Computed values

r2SCAN meta-GGA gives LaHfCu (P4/nmm) a heat of formation of -0.07 eV atom⁻¹.
r2SCAN+rVV10 shifted to the HSE06 gap predicts that KLiIrCl₆ (P3̄1c) has a calculated excess of the optical onset over the energy gap of 0.01 eV, an absorption threshold for vertical transitions at α = 10 μm⁻¹ of 1.35 eV, a direct-transition absorption coefficient α(589 nm) of 0.00 per μm and a maximum theoretical PV efficiency for a 0.5-micrometer-thick absorber (direct absorption only) of 21.0 %.
r2SCAN meta-GGA predicts that CaY3Pt2 (Pmc21) has a spectral reflectance R(λ) at 450 nm of 37 %, a spectral reflectance R(λ) at 550 nm of 51 %, a spectral reflectance R(λ) at 633 nm of 56 % and a spectral reflectance R(λ) at 650 nm of 55 %.
r2SCAN+U+rVV10 predicts that Ba₁₆CdMn₇I₄₈ (P1̄) has a theoretical density of 5.07 g/cm3 and an E_hull (compound itself excluded from the hull) of 4 meV atom⁻¹.
HSE06 + SOC gives the InGaAs (50% In)/InAsP (75% P) heterojunction grown on InP(001) a conduction band offset E_c(InAs₀.₂₅P₀.₇₅) − E_c(In₀.₅Ga₀.₅As) of 0.177 eV, a valence band offset E_v(In₀.₅Ga₀.₅As) − E_v(InAs₀.₂₅P₀.₇₅) of 0.265 eV, a calculated band gap E_g of In₀.₅Ga₀.₅As of 0.652 eV and a calculated band gap E_g of InAs₀.₂₅P₀.₇₅ of 1.09 eV.
r2SCAN shifted to the HSE06 gap predicts that Pu(BH₄)₃ (Fm3̄c) has a long-wavelength refractive index of 1.60, an ε_∞ of 2.54, a refractive index n (λ = 589 nm) of 1.62, a V-number of 27, an absorption threshold for vertical transitions at α = 1 μm⁻¹ of 3.46 eV and a calculated excess of the optical onset over the energy gap of 0.26 eV.
r2SCAN meta-GGA predicts that Zn₃BeO₄ (Pmn2₁) (at 300 K) has a frequency ω at which the normalized cumulative κ_L reaches 50% of 69 cm⁻¹ and a frequency ω at which the normalized cumulative κ_L reaches 90% of 143 cm⁻¹.
DFT (PBEsol) gives PbTe₂ (I4/mcm) (+2.25% shear strain between [110] and [001]) a lowest q = 0 optical phonon frequency ν_opt (minus sign if imaginary) of -30.23 cm⁻¹.
r2SCAN meta-GGA gives LaBi₂RuO₈ (Cmmm) a 5d-projected local density of states at the Fermi level per eV per lanthanum atom of 0.040, a 4f-projected local density of states at the Fermi level per eV per lanthanum atom of 0.016, a 6s-projected local density of states at the Fermi level per eV per bismuth atom of 0.075, a 6p-projected local density of states at the Fermi level per eV per bismuth atom of 0.062, a 4d-projected local density of states at the Fermi level per eV per ruthenium atom of 1.13 and a 2p-projected local density of states at the Fermi level per eV per oxygen atom of 0.20.
r2SCAN+rVV10 predicts that C₆H₁₂N₂O₈S₂ (P1̄) has a heat of formation of -0.69 eV atom⁻¹.
r2SCAN+rVV10 gives C₇H₇BF₃KO (Pca2₁) an electron effective mass m_e* along the a direction of 2.6 mₑ and an electron effective mass m_e* along the c direction of 3.3 mₑ.
r2SCAN meta-GGA gives Mo substituting for Ti in geikielite (MgTiO3) (R-3) (1 in 8) an a of 5.069 Å, a lattice constant c of 13.91 Å, an average distance from the impurity site to the 6 nearest atoms of 2.030 Å and a ΔV/V (per-atom volumes) of 0.818 %.
PET-OMat-S (machine-learned potential) gives a Sb_Te center (site 4 of 5) in CdHg₃ZnTe₅ (R3m) (1 in 20) a ΔE_sub of 1.19 eV.
vdW-DF3-opt1 gives InGa₂AlAs₂P₂ (P2) a volume per atom of 22.9 Å³/atom.
r2SCAN+U gives the (001) face of Mg₃V₇Si₅O₂₀ (C2/m) (remark: may be polar) a surface energy γ of 1.88 J m-2.
r2SCAN meta-GGA gives the (015) face of HfTa₂B₄ (Immm) a surface energy γ of 3.31 J m-2.
PBEsol+DMFT predicts that TiSi₃O₈ (P4̄) has a largest persistent d-electron local moment in the paramagnet of 0.000 Bohr magnetons and a largest instantaneous d-shell moment m_inst of 1.203 Bohr magnetons.
r2SCAN+rVV10 gives Ga₂O₃ (100) (β-gallia type) with a W (110) overlayer an equilibrium interface separation d_eq of 1.85 Å.
DFT (PBEsol) gives SrRh₂B₃ (I4/mmm) a magnetic moment of 0.00 μB per atom.
DFT (PBEsol) predicts that ordered Sc₀.₇₅Ga₀.₂₅N (I4/mmm) (at 5 GPa) has a lowest q = 0 optical phonon frequency ν_opt (minus sign if imaginary) of 127.3 cm⁻¹.
r2SCAN meta-GGA predicts that CoRh₄Zn₂Sn (P4/mmm) has an average Bader charge of Co of 0.50 e, an average Bader charge of Rh of -0.57 e, an average Bader charge of Zn of 0.47 e and an average Bader charge of Sn of 0.81 e.
r2SCAN+rVV10 with HSE06 band edges gives a Li_Zn center in Zn₃TeSe₂ (Cc) (site 4a at 0.02 0.24 0.5, in the growth that favours it most) a defect formation enthalpy with the Fermi energy at midgap of 0.03 eV.
r2SCAN meta-GGA gives the (011̄2) face of Ba₇CaIr₂O₁₂ (R32) (top layer BaCa (out of Ba₃Ca), then O and O) (remark: The ionisation energy lies outside the usual range, so it may be wrong) an electron work function of 2.32 eV.
r2SCAN with HSE06 band edges gives O on P's site in MnP4 (Cc) (site 4a at 0.2 0.25 0.44, in the growth that favours it most) a defect formation energy at the valence band maximum (q = -1) of 4.04 eV.
r2SCAN meta-GGA predicts that Sc₄CuGa₃ (Pmm2) has a volume per atom of 19.0 Å³/atom.
r2SCAN+rVV10 gives cubic Ge (100) with a pyrite CoS₂ (100) overlayer (remark: this method failed a lab check: work of separation) a separation work of 1.44 J m-2.
r2SCAN meta-GGA gives Ge₃O₄ (P4₂/mbc) (at 300 K) a 50% quantile of the κ_L-weighted phonon frequency distribution for a 100 nm grain size of 66 cm⁻¹ and a 90% quantile of the κ_L-weighted phonon frequency distribution for a 100 nm grain size of 277 cm⁻¹.
r2SCAN meta-GGA gives Ca₃PdSn₃ (C2/m) a C46 of 2.3 GPa.
r2SCAN meta-GGA gives In₅GaNAs₅ (Cm) a calculated energy gap of 0.00 eV.
r2SCAN meta-GGA predicts that Sm₂Co₅Ga₂ (R3̄m) has a C11 of 183 GPa, a C12 of 86.2 GPa, a C13 of 74.6 GPa, a C33 of 206 GPa, a C44 of 50.2 GPa and a C14 of 12.1 GPa.
revTPSS predicts that In₃NP₂ (P3m1) (+1.6% biaxial strain in the (0001) plane) has an E_strained − E_unstrained of 3.620 meV atom⁻¹ and an average in-plane stress (tensile positive) of 2.031 GPa.
r2SCAN meta-GGA gives In₅Ga₂ (P1̄) a spectral reflectance R(λ) at 450 nm of 84 %, a spectral reflectance R(λ) at 550 nm of 85 %, a spectral reflectance R(λ) at 633 nm of 85 % and a spectral reflectance R(λ) at 650 nm of 85 %.